Computed values

Q: What does r²SCAN+rVV10 give for rhombohedral perovskite LaCuO₃?
A: The calculated smallest direct gap is 0.91 eV.

Task: estimate the HSE06 hybrid DFT result for SiB₄CO₆ (P6₃mc).
Answer: calculated smallest direct gap 7.03 eV

Q: What does r²SCAN+U give for O1-NiO₂?
A: The calculated smallest direct gap is 1.85 eV.

Task: estimate the r²SCAN+rVV10 result for RuOCl₂F (C2/m).
Answer: calculated smallest direct gap 0.62 eV

Task: estimate the HSEsol result for NaAgTe (F4̄3m).
Answer: calculated smallest direct gap 1.33 eV, ρ_calc 5.44 g cm⁻³ and energy above the convex hull of competing phases 80 meV/atom

Task: estimate the HSE06 hybrid DFT result for Tl2Sn(BO3)2 (R-3m).
Answer: calculated smallest direct gap 4.50 eV, ρ_calc 6.23 g cm⁻³ and energy above the convex hull of competing phases 50 meV/atom

Q: What does HSE06 hybrid DFT give for RbVO2 (I-42d)?
A: The calculated smallest direct gap is 1.82 eV.

Q: What does HSE06 hybrid DFT give for TlAlTe₂ (I4/mcm)?
A: The calculated smallest direct gap is 1.10 eV.